First-principles data

formula & space group & case & theory & remark & result \\
\hline
SbAsSe3 & Pnma & Se on Sb's site, in the growth that favours it most & r2SCAN+rVV10 with HSE06 band edges & - & defect formation energy ΔH$_{D}$,q (q = +1, E$_{F}$ = E$_{V}$) 0.48 eV; defect formation energy ΔH$_{D}$,q (q = 0, E$_{F}$ = E$_{V}$) 1.03 eV; defect formation energy ΔH$_{D}$,q (q = -1, E$_{F}$ = E$_{V}$) 1.31 eV \\
Mg$_{2}$ZnO$_{3}$ & #164 & N-on-O substitution, site 2d at 1/3 2/3 0.83, in the growth that favours it most & r2SCAN with HSE06 band edges & - & defect formation energy ΔH$_{D}$,q (q = +3, E$_{F}$ = E$_{V}$) 2.02 eV; defect formation energy ΔH$_{D}$,q (q = 0, E$_{F}$ = E$_{V}$) 2.98 eV; defect formation energy ΔH$_{D}$,q (q = -1, E$_{F}$ = E$_{V}$) 4.96 eV \\
Cu$_{2}$CdSnSe$_{2}$S$_{2}$ & #5 & Sb-on-Sn substitution, in the growth that favours it most & r2SCAN with HSE06 band edges & - & defect formation energy ΔH$_{D}$,q (q = +1, E$_{F}$ = E$_{V}$) 0.27 eV; defect formation energy ΔH$_{D}$,q (q = 0, E$_{F}$ = E$_{V}$) 0.91 eV; defect formation energy ΔH$_{D}$,q (q = -1, E$_{F}$ = E$_{V}$) 1.93 eV \\
Sm(SeO$_{3}$)Cl & #62 & C-on-O substitution, site 4c at 0.25 0.25 0.81, in equilibrium with the phases into which the crystal would decompose & r2SCAN with HSE06 band edges & further charges may be stable & defect formation energy ΔH$_{D}$,q (q = +1, E$_{F}$ = E$_{V}$) 2.60 eV; defect formation energy ΔH$_{D}$,q (q = 0, E$_{F}$ = E$_{V}$) 5.66 eV \\
Cu$_{2}$CdGeTeSe$_{3}$ & #8 & Pr-on-Cd substitution, in the growth that favours it most & r2SCAN+rVV10 with HSE06 band edges & - & defect formation energy ΔH$_{D}$,q (q = +1, E$_{F}$ = E$_{V}$) 1.07 eV; defect formation energy ΔH$_{D}$,q (q = 0, E$_{F}$ = E$_{V}$) 1.86 eV; defect formation energy ΔH$_{D}$,q (q = -1, E$_{F}$ = E$_{V}$) 3.22 eV \\
CsHoCdTe$_{3}$ & #63 & Ba-on-Cs substitution, in the growth that favours it most & r2SCAN+rVV10 with HSE06 band edges & - & defect formation energy ΔH$_{D}$,q (q = +1, E$_{F}$ = E$_{V}$) -0.42 eV; defect formation energy ΔH$_{D}$,q (q = 0, E$_{F}$ = E$_{V}$) 1.64 eV; defect formation energy ΔH$_{D}$,q (q = -1, E$_{F}$ = E$_{V}$) 3.38 eV \\
In$_{3}$AsSe$_{6}$ & #2 & interstitial Se, in the growth that favours it most & r2SCAN+rVV10 with HSE06 band edges & - & defect formation energy ΔH$_{D}$,q (q = -2, E$_{F}$ = E$_{V}$) 4.14 eV \\
CdBeSe$_{2}$ & #33 & interstitial H atom, in the growth that favours it most & r2SCAN with HSE06 band edges & - & defect formation energy ΔH$_{D}$,q (q = +1, E$_{F}$ = E$_{V}$) 0.68 eV; defect formation energy ΔH$_{D}$,q (q = -1, E$_{F}$ = E$_{V}$) 3.96 eV \\
Sr$_{3}$Al$_{2}$P$_{4}$ & #15 & Co-on-Al substitution, in the growth that favours it most & r2SCAN with HSE06 band edges & - & defect formation energy ΔH$_{D}$,q (q = +3, E$_{F}$ = E$_{V}$) 1.62 eV; defect formation energy ΔH$_{D}$,q (q = +2, E$_{F}$ = E$_{V}$) 1.19 eV; defect formation energy ΔH$_{D}$,q (q = +1, E$_{F}$ = E$_{V}$) 1.18 eV; defect formation energy ΔH$_{D}$,q (q = 0, E$_{F}$ = E$_{V}$) 1.43 eV; defect formation energy ΔH$_{D}$,q (q = -1, E$_{F}$ = E$_{V}$) 1.99 eV; defect formation energy ΔH$_{D}$,q (q = -2, E$_{F}$ = E$_{V}$) 3.69 eV \\
Ag2GeTeS2 & Imm2 & Ho on Ag's site, in the growth that favours it most & r2SCAN+rVV10 with HSE06 band edges & further charges may be stable & defect formation energy ΔH$_{D}$,q (q = +2, E$_{F}$ = E$_{V}$) 0.94 eV; defect formation energy ΔH$_{D}$,q (q = +1, E$_{F}$ = E$_{V}$) 1.80 eV; defect formation energy ΔH$_{D}$,q (q = 0, E$_{F}$ = E$_{V}$) 2.50 eV; defect formation energy ΔH$_{D}$,q (q = -1, E$_{F}$ = E$_{V}$) 3.50 eV; defect formation energy ΔH$_{D}$,q (q = -2, E$_{F}$ = E$_{V}$) 4.89 eV \\
Mg$_{2}$B$_{24}$C & #118 & vacancy on the B sublattice, site 8i at 0.08 0.33 0.6, in the growth that favours it most & r2SCAN with HSE06 band edges & - & defect formation energy ΔH$_{D}$,q (q = -1, E$_{F}$ = E$_{V}$) 4.98 eV; defect formation energy ΔH$_{D}$,q (q = -2, E$_{F}$ = E$_{V}$) 6.92 eV; defect formation energy ΔH$_{D}$,q (q = -3, E$_{F}$ = E$_{V}$) 10.22 eV \\
TbTaO4 & C2/c & interstitial Ta, in the growth that favours it most & r2SCAN with HSE06 band edges & further charges may be stable & defect formation energy ΔH$_{D}$,q (q = +5, E$_{F}$ = E$_{V}$) -12.62 eV; defect formation energy ΔH$_{D}$,q (q = +4, E$_{F}$ = E$_{V}$) -9.61 eV; defect formation energy ΔH$_{D}$,q (q = +3, E$_{F}$ = E$_{V}$) -6.64 eV; defect formation energy ΔH$_{D}$,q (q = +2, E$_{F}$ = E$_{V}$) -3.03 eV; defect formation energy ΔH$_{D}$,q (q = 0, E$_{F}$ = E$_{V}$) 4.99 eV \\
Mg2Si & Fm-3m & interstitial Mg, in the growth that favours it most & r2SCAN with HSE06 band edges & further charges may be stable & defect formation energy ΔH$_{D}$,q (q = +2, E$_{F}$ = E$_{V}$) 0.31 eV; defect formation energy ΔH$_{D}$,q (q = +1, E$_{F}$ = E$_{V}$) 0.84 eV; defect formation energy ΔH$_{D}$,q (q = 0, E$_{F}$ = E$_{V}$) 1.39 eV \\
21R-SiC & R3m & P on Si's site, site 3a at 0 0 0.62, in the growth that favours it most & r2SCAN with HSE06 band edges & - & defect formation energy ΔH$_{D}$,q (q = +1, E$_{F}$ = E$_{V}$) -1.38 eV; defect formation energy ΔH$_{D}$,q (q = 0, E$_{F}$ = E$_{V}$) 1.29 eV \\
tetragonal chalcocite (cuprous sulfide) & - & Mg-on-Cu substitution, in the growth that favours it most & r2SCAN with HSE06 band edges & - & defect formation energy ΔH$_{D}$,q (q = +1, E$_{F}$ = E$_{V}$) 0.53 eV; defect formation energy ΔH$_{D}$,q (q = 0, E$_{F}$ = E$_{V}$) 2.25 eV; defect formation energy ΔH$_{D}$,q (q = -1, E$_{F}$ = E$_{V}$) 4.44 eV \\
perovskite calcium zirconium sulfide & #62 & F-on-S substitution, site 4c at 0.46 0.25 0.63, in the growth that favours it most & r2SCAN with HSE06 band edges & - & defect formation energy ΔH$_{D}$,q (q = +1, E$_{F}$ = E$_{V}$) -0.79 eV; defect formation energy ΔH$_{D}$,q (q = 0, E$_{F}$ = E$_{V}$) 1.24 eV \\
chalcopyrite copper aluminum sulfide & #122 & vacancy on the Al sublattice, in the growth that favours it most & r2SCAN with HSE06 band edges & - & defect formation energy ΔH$_{D}$,q (q = -3, E$_{F}$ = E$_{V}$) 6.12 eV \\
ZnGaAsS & R3m & Co on Zn's site, in the growth that favours it most & r2SCAN with HSE06 band edges & further charges may be stable & defect formation energy ΔH$_{D}$,q (q = 0, E$_{F}$ = E$_{V}$) 0.19 eV; defect formation energy ΔH$_{D}$,q (q = -1, E$_{F}$ = E$_{V}$) 1.38 eV; defect formation energy ΔH$_{D}$,q (q = -2, E$_{F}$ = E$_{V}$) 4.18 eV \\
defect chalcopyrite zinc selenogallate & #82 & interstitial Se, in the growth that favours it most & r2SCAN with HSE06 band edges & further charges may be stable & defect formation energy ΔH$_{D}$,q (q = -2, E$_{F}$ = E$_{V}$) 7.46 eV \\
CdIn$_{2}$GeAs$_{4}$ & #121 & Mg-on-In substitution, in the growth that favours it most & r2SCAN+rVV10 with HSE06 band edges & - & defect formation energy ΔH$_{D}$,q (q = 0, E$_{F}$ = E$_{V}$) 0.70 eV; defect formation energy ΔH$_{D}$,q (q = -1, E$_{F}$ = E$_{V}$) 0.72 eV \\
ZnSc$_{2}$O$_{4}$ & #227 & interstitial Zn, in the growth that favours it most & r2SCAN with HSE06 band edges & further charges may be stable & defect formation energy ΔH$_{D}$,q (q = +2, E$_{F}$ = E$_{V}$) -4.31 eV; defect formation energy ΔH$_{D}$,q (q = 0, E$_{F}$ = E$_{V}$) 4.45 eV \\
LiCa$_{2}$C$_{3}$H & #127 & Si-on-C substitution, site 4g at 0.36 0.86 0, in the growth that favours it most & r2SCAN with HSE06 band edges & - & defect formation energy ΔH$_{D}$,q (q = +1, E$_{F}$ = E$_{V}$) 1.97 eV; defect formation energy ΔH$_{D}$,q (q = 0, E$_{F}$ = E$_{V}$) 1.79 eV \\
stannic iodate & #2 & Sb-on-Sn substitution, in equilibrium with the phases into which the crystal would decompose & r2SCAN+rVV10 with HSE06 band edges & - & defect formation energy ΔH$_{D}$,q (q = +1, E$_{F}$ = E$_{V}$) -1.72 eV; defect formation energy ΔH$_{D}$,q (q = -1, E$_{F}$ = E$_{V}$) 4.23 eV \\
Rb2Li14Pb3O14 & Immm & Ba on Rb's site, in the growth that favours it most & r2SCAN with HSE06 band edges & further charges may be stable & defect formation energy ΔH$_{D}$,q (q = +1, E$_{F}$ = E$_{V}$) -1.56 eV \\
AgZnPS4 & Pna21 & S vacancy, site 4a at 0.17 0.95 0.85, in the growth that favours it most & r2SCAN with HSE06 band edges & further charges may be stable & defect formation energy ΔH$_{D}$,q (q = +2, E$_{F}$ = E$_{V}$) 0.12 eV; defect formation energy ΔH$_{D}$,q (q = +1, E$_{F}$ = E$_{V}$) 0.72 eV; defect formation energy ΔH$_{D}$,q (q = 0, E$_{F}$ = E$_{V}$) 1.55 eV \\
CdBeS2 & Pna21 & Mn on Cd's site, in the growth that favours it most & r2SCAN with HSE06 band edges & further charges may be stable & defect formation energy ΔH$_{D}$,q (q = -1, E$_{F}$ = E$_{V}$) 3.77 eV \\
Mg$_{2}$GaSbN$_{4}$ & #31 & Nd-on-Mg substitution, in equilibrium with the phases into which the crystal would decompose & r2SCAN with HSE06 band edges & - & defect formation energy ΔH$_{D}$,q (q = +1, E$_{F}$ = E$_{V}$) -0.18 eV; defect formation energy ΔH$_{D}$,q (q = 0, E$_{F}$ = E$_{V}$) 2.42 eV \\
brannerite-type zinc metavanadate & - & vacancy on the O sublattice, site 4i at 0.31 0 0.43, in the growth that favours it most & r2SCAN with HSE06 band edges & further charges may be stable & defect formation energy ΔH$_{D}$,q (q = +2, E$_{F}$ = E$_{V}$) -3.60 eV; defect formation energy ΔH$_{D}$,q (q = +1, E$_{F}$ = E$_{V}$) -1.35 eV \\
double perovskite Ba$_{2}$DySbO$_{6}$ & - & vacancy on the Sb sublattice, in the growth that favours it most & r2SCAN with HSE06 band edges & - & defect formation energy ΔH$_{D}$,q (q = +3, E$_{F}$ = E$_{V}$) 2.74 eV; defect formation energy ΔH$_{D}$,q (q = +2, E$_{F}$ = E$_{V}$) 4.03 eV; defect formation energy ΔH$_{D}$,q (q = 0, E$_{F}$ = E$_{V}$) 7.23 eV; defect formation energy ΔH$_{D}$,q (q = -1, E$_{F}$ = E$_{V}$) 8.88 eV; defect formation energy ΔH$_{D}$,q (q = -2, E$_{F}$ = E$_{V}$) 11.47 eV \\
BiGa$_{2}$S$_{4}$ & #126 & P-on-S substitution, in the growth that favours it most & r2SCAN with HSE06 band edges & - & defect formation energy ΔH$_{D}$,q (q = +1, E$_{F}$ = E$_{V}$) 0.88 eV; defect formation energy ΔH$_{D}$,q (q = 0, E$_{F}$ = E$_{V}$) 1.49 eV; defect formation energy ΔH$_{D}$,q (q = -1, E$_{F}$ = E$_{V}$) 2.40 eV \\
FePS & P21/c & P vacancy, in the growth that favours it most & r2SCAN with HSE06 band edges & further charges may be stable & defect formation energy ΔH$_{D}$,q (q = 0, E$_{F}$ = E$_{V}$) 2.65 eV; defect formation energy ΔH$_{D}$,q (q = -1, E$_{F}$ = E$_{V}$) 3.31 eV; defect formation energy ΔH$_{D}$,q (q = -2, E$_{F}$ = E$_{V}$) 4.69 eV; defect formation energy ΔH$_{D}$,q (q = -3, E$_{F}$ = E$_{V}$) 6.27 eV \\
B-type yttrium(III) oxide & - & N-on-O substitution, site 2a at 0 0 0, in the growth that favours it most & r2SCAN with HSE06 band edges & further charges may be stable & defect formation energy ΔH$_{D}$,q (q = +3, E$_{F}$ = E$_{V}$) -2.20 eV; defect formation energy ΔH$_{D}$,q (q = 0, E$_{F}$ = E$_{V}$) 1.80 eV; defect formation energy ΔH$_{D}$,q (q = -1, E$_{F}$ = E$_{V}$) 3.87 eV \\